formula, method, remark, valence offset (film less substrate) [eV], conduction offset (film less substrate) [eV]
"tetragonal magnesium silicon arsenide (001)/cubic germanium(100) heterojunction, coincidence cell 2", hybrid DFT (HSE06), this method missed its lab check, -1.05, -0.01
orthorhombic germanium selenide (100)/X1-La2SiO5(100) heterojunction, r2SCAN+rVV10 with HSE06 band edges, -, 2.76, -2.15
rhombohedral calcium carbonate (10-14)/orthorhombic disilicon dinitride oxide (110) heterojunction, r2SCAN+rVV10 with HSE06 band edges, -, -1.53, -1.05
"rhombohedral boron subarsenide (10-11)/orthorhombic RbO(001) heterojunction, coincidence cell 2", r2SCAN+rVV10 with HSE06 band edges, -, -1.11, -1.21
chalcopyrite silver aluminum telluride (110)/trigonal praseodymium(III) oxide (01-11) heterojunction, r2SCAN+rVV10 with HSE06 band edges, 4f levels left out, 2.25, -0.983
rhombohedral iridium trifluoride (0001)/trigonal gallium arsenate (0001) heterojunction, r2SCAN+rVV10 with HSE06 band edges, -, 2.86, 0.78
hexagonal indium nitride (10-10)/monoclinic AlGa3N4(010) [wurtzite (11-20)] heterojunction, r2SCAN+rVV10 with HSE06 band edges, -, 0.83, -2.22
"F-43m ZnSe(110) on P-4m2 AlInAs2(112) [zincblende (110)], fit 2", r2SCAN+rVV10, not checked against measurements, -0.68, -0.03
cubic lithium chloride (100)/orthorhombic antiperovskite Sr3SiO(010) heterojunction, r2SCAN+rVV10 with HSE06 band edges, -, -6.11, 1.10
"tetragonal AlInAs2(112) [zincblende (110)]/cubic germanium(110) heterojunction, coincidence cell 2", r2SCAN+rVV10 with HSE06 band edges, not checked against measurements, -0.76, -0.03
tetragonal tin dioxide (100)/tetragonal zinc phosphide (100) heterojunction, r2SCAN+rVV10 with HSE06 band edges, -, -3.05, -1.37
cubic scandium oxide (100)/orthorhombic indium(I) iodide (010) heterojunction, r2SCAN+rVV10 with HSE06 band edges, -, -3.17, 1.09